Mn3RhPd12 (P4/mmm)
functional: r²SCAN
electrons per atom (filled shells, Mn 3d): 5.4
band centre from the Fermi level (filled shells, Mn 3d): -2.86 eV
electrons per atom (filled shells, Rh 4d): 8.2
band centre from the Fermi level (filled shells, Rh 4d): -2.40 eV
electrons per atom (filled shells, Pd 4d): 9.3
band centre from the Fermi level (filled shells, Pd 4d): -2.73 eV

orthorhombic ScRh₄Ge₂ (Pnma)
functional: r²SCAN
electrons per atom (filled shells, Ge 4p): 2.7
band centre from the Fermi level (filled shells, Ge 4p): -4.40 eV